DFT results

crystal	symmetry	case	theory	result
trigonal C$_3$Cl$_2$Nb$_2$Ti$_2$	P$\bar{3}$m1	-	vdW-DF3-opt2	energy per unit area required to peel a layer from the bulk 19.6 meV/Å²
orthorhombic CdCu$_2$Se$_4$Si	Ama2	-	PBEsol	wavenumber of the lowest-lying optical phonon at the Brillouin zone centre (negative if imaginary) 40.76 cm^-1
orthorhombic Ca$_3$P$_4$	Fdd2	at 600 K	r²SCAN	cubic-to-harmonic force ratio in percent at classical thermal displacements 28; four-phonon share of heat-carrying phonon scattering in per cent 9; percentage of κ$_{lat}$ carried by phonon coherences 17
tetragonal NbP(103)/hexagonal MoC(10$\bar{1}$0)	-	-	r²SCAN+rVV10	work of separation per unit area 3.33 J m⁻²; shortest film–substrate distance 1.77 Å; V$_{CPD}$ -0.35 eV